{"compound": "Chevrel-phase HgMo₆S₈", "method": "DFT (r2SCAN)", "total magnetic moment per formula unit [μ_B]": 0.00}